compound & symmetry & case & theory & binding energy E_b of one inserted He atom [eV] & ΔV_rel(He_i) [Å^3] & change in total magnetization of the cell upon insertion of one He atom [μB] \\
\hline
Ta4GaC2 & Cmcm & interstitial He & PBEsol & -4.07 & 7.2 & 0.00 \\